## LaYO3 (P3m1)
PBE results
unit-cell volume: 76.16 Å³
number of formula units Z: 1

## tetragonal Au3Al (I4/mmm)
vdW-DF results
unit-cell volume: 146.0 Å³
number of atoms in the cell: 8